Simulation summary

Hf3ScB8 (space group P6/mmm)
functional: DFT (PBEsol)
mean linear thermal expansion coefficient at 300 K: 4.839 10⁻⁶/K
mean Grüneisen parameter at 300 K: 1.333
heat capacity at constant pressure at 300 K: 192.2 J/(mol K)
entropy at 298.15 K: 155.9 J/(mol K)